First-principles data

With r²SCAN, we obtain for GeSiO4 [P3_121] a highest thickness-shear piezoelectric coupling K² of 4.1 %, a maximum e_31,f of a clamped film of 0.32 C/m² and a (e_31,f²/ε)_max of 2.3 GPa.
Calculations on YAgTe2 [P-42_1m] with r2SCAN+rVV10 and r2SCAN yield a highest thickness-shear piezoelectric coupling K² of 2.1 %, a maximum e_31,f of a clamped film of 0.55 C/m² and a (e_31,f²/ε)_max of 2.1 GPa.
Calculations on Ga2TeSe2 [I4_1md] with r2SCAN+rVV10 and r2SCAN yield a highest thickness-shear piezoelectric coupling K² of 0.2 %, a maximum e_31,f of a clamped film of 0.10 C/m² and a (e_31,f²/ε)_max of 0.1 GPa.
With r²SCAN, we obtain for TaCoGe [F-43m] a highest thickness-shear piezoelectric coupling K² of 0.2 %, a maximum e_31,f of a clamped film of 0.27 C/m² and a (e_31,f²/ε)_max of 0.3 GPa.
With r²SCAN, we obtain for VIrGe [F-43m] a highest thickness-shear piezoelectric coupling K² of 2.1 %, a maximum e_31,f of a clamped film of 0.91 C/m² and a (e_31,f²/ε)_max of 2.4 GPa.
Calculations on InNbO4 [Pnc2] with r²SCAN yield a highest thickness-shear piezoelectric coupling K² of 23.1 %, a maximum e_31,f of a clamped film of 1.94 C/m² and a (e_31,f²/ε)_max of 17.9 GPa.
With r²SCAN, we obtain for Cu2B2Se3S [C2] a highest thickness-shear piezoelectric coupling K² of 0.4 %, a maximum e_31,f of a clamped film of 0.25 C/m² and a (e_31,f²/ε)_max of 0.7 GPa.
Calculations on AgCd2GaSe2S2 [Cm] with r2SCAN+rVV10 and r2SCAN yield a highest thickness-shear piezoelectric coupling K² of 4.5 %, a maximum e_31,f of a clamped film of 0.42 C/m² and a (e_31,f²/ε)_max of 1.9 GPa.